| formula | space group | theory | result |
|---|---|---|---|
| Bi2 Hf4 Ir1 | I4/mcm | DFT (r2SCAN) | resistivity–mean free path product along the worst axis 99.5 ×10⁻¹⁶ Ω m² |
| VNi12Ga3 | P4/mmm | DFT (r2SCAN) | resistivity–mean free path product along the worst axis 37.5 ×10⁻¹⁶ Ω m²; spin polarization of the current 3 % |
| ZrRuZn11 | C2/m | DFT (r2SCAN) | resistivity–mean free path product along the worst axis 20.4 ×10⁻¹⁶ Ω m² |
| Au2 Cu4 Pt3 | C2/m | DFT (r2SCAN) | resistivity–mean free path product along the worst axis 16.1 ×10⁻¹⁶ Ω m² |
| Mg5 Sn6 Y1 | C2/m | DFT (r2SCAN) | resistivity–mean free path product along the worst axis 38.9 ×10⁻¹⁶ Ω m² |
| BiHfIrO6 | P-31c | DFT (r2SCAN) | resistivity–mean free path product along the worst axis 76.8 ×10⁻¹⁶ Ω m²; spin polarization of the current -100 % |
| Mo1 Sb4 Ti1 | Cm | DFT (r2SCAN) | resistivity–mean free path product along the worst axis 266 ×10⁻¹⁶ Ω m² |
| Y2PtCu | Pmn21 | DFT (r2SCAN) | resistivity–mean free path product along the worst axis 21.6 ×10⁻¹⁶ Ω m² |